Computed values

r2SCAN+U run on triclinic CuCaP₂O₇ (P1̄) finished: formation energy per atom = -2.5 eV/atom
HSE run on tetragonal AlBiO₂S (P4mm) finished: effective mass of electrons = 0.40 mₑ
r²SCAN run on LaScMgGe2 (I-4m2) finished: Ge 4s electron count per atom (filled states) = 1.5, mean energy of the filled germanium 4s states measured from the Fermi level = -8.62 eV, Ge 4p electron count per atom (filled states) = 3.4, mean energy of the filled germanium 4p states measured from the Fermi level = -2.44 eV
LDA run on ilmenite-type ZnGeO₃ finished: direction-averaged hole mass mh (harmonic mean) = 2.263 mₑ
r²SCAN run on trigonal Pd₂Rh₂Ru (P3̄m1) finished: density of states at the Fermi level = 1.06 per eV per atom
r2SCAN with HSE06 band edges run on K2AgSb3O9 (Pn-3), K on Ag's site, in the growth that favours it most finished: defect formation enthalpy with the Fermi energy at midgap = 0.12 eV
r²SCAN run on trigonal LaCaCsCl₆ (P312) finished: lowest zone-centre optic mode frequency (negative when imaginary) = 29.95 1/cm, mean clamped-ion dielectric constant = 2.373, isotropically averaged refractive index n(λ → ∞) = 1.541, Δn (ne − no) = -0.058
r2SCAN + spin-orbit coupling run on tetragonal In₂CdSiAs₄ (I4̄2m) (remark: The undoped crystal's own electrons and holes change the coefficient by 10 μV/K or more up to 10¹⁹ per cm³ at 900 K, and the second set's often at heavier doping and lower temperature too. Those values hang on the gap, and on giving electrons and holes the same relaxation time. r2SCAN usually makes a gap too narrow. HSE06 gives these bands a gap of 0.94 eV) finished: S (undoped, τ ∝ 1/DOS, 600 K) = -472 μV/K, S (undoped, τ ∝ 1/DOS, 900 K) = -295 μV/K